Ba2MgZn3Al4 [P-4m2]; DFT (r2SCAN); volume of the conventional unit cell: 235.2 Å³; number of formula units Z: 1
rhombohedral B3 Li1 Ta1 [R3̄m]; DFT (r2SCAN); volume of the conventional unit cell (hexagonal axes, Z = 6): 309.9 Å³
monoclinic ordered PbCdSe₀.₅Te₁.₅ [Pm]; SevenNet-0 (machine-learned potential); volume of the conventional unit cell: 283.6 Å³; number of atoms in the cell: 8
Rb2SnO2 [P212121]; HSEsol; volume of the conventional unit cell (Z = 4): 474.6 Å³; volume per atom: 23.73 Å³
tetragonal B2 W3 [P4/mbm]; PET-MAD-S 1.6 (machine-learned potential); volume of the conventional unit cell (Z = 2): 114.8 Å³; volume per atom: 11.48 Å³
orthorhombic I2 Sr1 [Pnma]; rev-vdW-DF2; volume of the conventional unit cell: 505.4 Å³; number of formula units Z: 4; volume per atom: 42.12 Å³
monoclinic Ag1 Ga1 Mg1 Se3 [Cm]; DFT (r2SCAN); volume of the conventional unit cell (12 atoms): 305.1 Å³
rhombohedral Al4 N1 P3 [R3m]; DFT (PBEsol); volume of the conventional unit cell (hexagonal axes): 426.6 Å³; number of formula units Z: 3; volume per atom: 17.77 Å³
PtCu [Pmmn]; RPBE; volume of the conventional unit cell: 57.43 Å³; number of formula units Z: 2; volume per atom: 14.36 Å³
Sc6CoRu3Ni2 [I4mm]; SevenNet-l3i5 (machine-learned potential); volume of the conventional unit cell: 388.0 Å³; number of formula units Z: 2
zinc-blende SiC; DFT (PBEsol); volume of the conventional unit cell (Z = 4): 82.70 Å³; volume per atom: 10.34 Å³
Nb4InC3 [P63/mmc]; DFT (r2SCAN); volume of the conventional unit cell: 216.3 Å³; number of atoms in the cell: 16